DFT results

With r²SCAN+rVV10, we obtain for a neutral Te-site vacancy (V_Te) in SbTe₂F₆ in No. 2 a change in net magnetic moment per vacancy of 0.00 Bohr magnetons.

With DFT-r2SCAN, we obtain for a neutral Zn-site vacancy (V_Zn) in ZrCuSiAs-type LaZnAsO a change in net magnetic moment per vacancy of 0.00 Bohr magnetons.

Calculations on a neutral O-site vacancy (V_O) in RbTaTeO₆ in No. 74 with DFT-r2SCAN yield a change in net magnetic moment per vacancy of 0.00 Bohr magnetons.

Calculations on a neutral Ir-site vacancy (V_Ir) in WFeIr₂ in No. 63 with DFT-r2SCAN yield a change in net magnetic moment per vacancy of 0.10 Bohr magnetons.